Computed values

NiHfP (Pnma, orthorhombic) / PBE / total magnetic moment per formula unit: 0.00 μB
IrOsTa (Pnma, orthorhombic) / r2SCAN / total magnetic moment per formula unit: 0.00 μB
double perovskite WCaSr2O6 (P21/c, monoclinic) / r2SCAN+rVV10 / total magnetic moment per formula unit: 0.00 μB
Co3ZnGe2 (P6/mmm, hexagonal) / HSE03 (remark: other calculations of this phase find no net moment) / total magnetic moment per formula unit: 3.78 μB
AlYLiPN4 (I-4, tetragonal) / r2SCAN / total magnetic moment per formula unit: 0.00 μB
RuNi3MgLi3O8 (P2, monoclinic) / r2SCAN+U / total magnetic moment per formula unit: 0.00 μB
Sc5Ge3C (P63/mcm, hexagonal) / r2SCAN / total magnetic moment per formula unit: 0.26 μB
Cu4MgSc5 (P4/m, tetragonal) / r2SCAN / total magnetic moment per formula unit: 0.00 μB
ZnAg2GeTeS3 (Cm, monoclinic) / r2SCAN / total magnetic moment per formula unit: 0.00 μB
PdVGe (P-62m, hexagonal) / r2SCAN (remark: not the ground state) / total magnetic moment per formula unit: 1.98 μB
Nb3YO6 (R32, rhombohedral) / r2SCAN / total magnetic moment per formula unit: 0.00 μB
TiHf2Sr8Ge5O24 (I41/amd, tetragonal) / r2SCAN / total magnetic moment per formula unit: 0.00 μB
AlZnSbTe (P2221, orthorhombic) / r2SCAN+rVV10 / total magnetic moment per formula unit: 0.00 μB
Pb2FeRuO6 (I4mm) / HSE06 / total magnetic moment per formula unit: 0.00 μB
VNbGaCrO8 (Cm, monoclinic) / PBEsol+SOC (remark: another spin order may be lower) / total magnetic moment per formula unit: 3.00 μB
NiLa2P (Cmcm, orthorhombic) / r2SCAN / total magnetic moment per formula unit: 0.00 μB